Simulation summary

| Crystal | Space group | Functional | Unit-cell volume [Å³] | Number of formula units Z |
|---|---|---|---|---|
| Al2WTi | P3m1, trigonal | PET-MAD-S 1.6 (machine-learned potential) | 191.9 | 3 |